DFT results

1. ordered Sc₀.₂₅Al₀.₇₅N in Amm2, temperature: 300, grain: 20, mass of: Sc, mass: 69.7: Boltzmann equation in r²SCAN, with Sc's mass set to 69.7 mean lattice thermal conductivity at 300 K by the Boltzmann equation in r2SCAN, with one element's mass changed 76.86 W/(m K), lattice thermal conductivity in its best direction at 300 K by the Boltzmann equation in r2SCAN, with one element's mass changed 106.39 W/(m K), lattice thermal conductivity in its worst direction at 300 K by the Boltzmann equation in r2SCAN, with one element's mass changed 61.66 W/(m K), ratio of the best direction's lattice thermal conductivity to the worst's at 300 K by the Boltzmann equation in r2SCAN, with one element's mass changed 1.73, mean lattice thermal conductivity with one isotope of each element at 300 K by the Boltzmann equation in r2SCAN, with one element's mass changed 76.91 W/(m K), mean width of the phonons, as a share of their frequency, at 300 K by the Boltzmann equation in r2SCAN, with one element's mass changed 0.30 %
2. Ag1 In1 Te4 Zn2 in I4̄2m, temperature: 300, mass of: In, mass: 27.0: Boltzmann equation in r²SCAN, with In's mass set to 27 mean lattice thermal conductivity at 300 K by the Boltzmann equation in r2SCAN, with one element's mass changed 3.73 W/(m K), lattice thermal conductivity in its best direction at 300 K by the Boltzmann equation in r2SCAN, with one element's mass changed 3.83 W/(m K), lattice thermal conductivity in its worst direction at 300 K by the Boltzmann equation in r2SCAN, with one element's mass changed 3.52 W/(m K), ratio of the best direction's lattice thermal conductivity to the worst's at 300 K by the Boltzmann equation in r2SCAN, with one element's mass changed 1.09, mean lattice thermal conductivity with one isotope of each element at 300 K by the Boltzmann equation in r2SCAN, with one element's mass changed 3.77 W/(m K), mean width of the phonons, as a share of their frequency, at 300 K by the Boltzmann equation in r2SCAN, with one element's mass changed 1.53 %